Q: What does MS-PBEl give for trigonal AlGa2N2As (space group P3m1, No. 156) (remark: doubtful: the cell isn't fully relaxed)?
A: The cell volume (Z = 2) is 173.9 Å³.

Q: What does r2SCAN give for orthorhombic Ir2TiWO8 (space group Cmm2, No. 35)?
A: The conventional cell volume is 263.6 Å³ and the number of atoms in the cell is 24.

Task: estimate the rev-vdW-DF2 result for monoclinic Sn4S2OSe3Te2 (space group Pm, No. 6).
Answer: unit cell volume 303.5 Å³ and number of formula units Z 1

Task: estimate the r2SCAN+rVV10 result for rhombohedral InHgAsSe (space group R3m, No. 160).
Answer: volume of the conventional unit cell (hexagonal axes) 342.5 Å³ and number of formula units Z 3

Q: What does PBEsol give for Cs2TlMnCl6 (space group Fm-3m)?
A: The conventional cell volume (Z = 4) is 1177 Å³.

Task: estimate the rev-vdW-DF2 result for rhombohedral In2YTe4 (space group R-3m, No. 166).
Answer: conventional cell volume (hexagonal axes) 759.1 Å³, number of formula units Z 3 and volume per atom 36.15 Å³

Q: What does SevenNet-0 (machine-learned potential) give for RbKC2O2 (space group Cmcm)?
A: The cell volume is 517.6 Å³ and the number of atoms in the cell is 24.

Q: What does SevenNet-l3i5+D3(BJ) (machine-learned potential) give for orthorhombic SnCa6SiO2 (space group Pmma, No. 51)?
A: The unit cell volume is 422.7 Å³, the number of formula units Z is 2 and the volume per atom is 21.13 Å³.